| crystal | functional | remark | volume of the conventional unit cell (2 atoms) [Å³] |
|---|---|---|---|
| hcp Er | DFT (r2SCAN) | doubtful | 65.10 |